First-principles data

compound, space group, case, functional, result
Li2MgAu3, P4/mmm, element: Au, "a learned potential, harmonic, on a structure that the potential relaxed and DFT didn't", "lowest zone-center optical phonon frequency (MLIP, imaginary shown as negative) 62 cm^-1; ML-potential frequency of the top Gamma-point phonon excluding the LO shift 409 cm^-1; lowest phonon frequency at cell-doubling wavevectors from a machine-learning potential (negative if imaginary) 33 cm^-1; wavenumber of the largest imaginary mode from a machine-learned force field (written as negative, 0 if absent) 0 cm^-1; maximum phonon frequency (machine-learning potential) 412 cm^-1; ⟨ωph⟩ (ML potential) 197 cm^-1"
LiH3SO5, Cc, -, "a learned potential, harmonic, on a structure that the potential relaxed and DFT didn't", "lowest zone-center optical phonon frequency (MLIP, imaginary shown as negative) 40 cm^-1; ML-potential frequency of the top Gamma-point phonon excluding the LO shift 3149 cm^-1; lowest phonon frequency at cell-doubling wavevectors from a machine-learning potential (negative if imaginary) 25 cm^-1; maximum phonon frequency (machine-learning potential) 3178 cm^-1; ⟨ωph⟩ (ML potential) 864 cm^-1; upper-to-lower edge frequency ratio of the lowest phonon band gap (machine-learning potential, 1 if no gap) 1.08"
Ba2BiF, Cmcm, -, "PET-MAD, harmonic (on a structure that the potential relaxed and DFT didn't)", "lowest zone-center optical phonon frequency (MLIP, imaginary shown as negative) 40 cm^-1; ML-potential frequency of the top Gamma-point phonon excluding the LO shift 254 cm^-1; lowest phonon frequency at cell-doubling wavevectors from a machine-learning potential (negative if imaginary) 21 cm^-1; wavenumber of the largest imaginary mode from a machine-learned force field (written as negative, 0 if absent) 0 cm^-1; maximum phonon frequency (machine-learning potential) 277 cm^-1; ⟨ωph⟩ (ML potential) 112 cm^-1"
LaAcAg2As4, Cm, -, "PET-MAD, harmonic (on a structure that the potential relaxed and DFT didn't)", "lowest zone-center optical phonon frequency (MLIP, imaginary shown as negative) 48 cm^-1; ML-potential frequency of the top Gamma-point phonon excluding the LO shift 173 cm^-1; lowest phonon frequency at cell-doubling wavevectors from a machine-learning potential (negative if imaginary) 27 cm^-1; wavenumber of the largest imaginary mode from a machine-learned force field (written as negative, 0 if absent) 0 cm^-1; maximum phonon frequency (machine-learning potential) 187 cm^-1; ⟨ωph⟩ (ML potential) 109 cm^-1"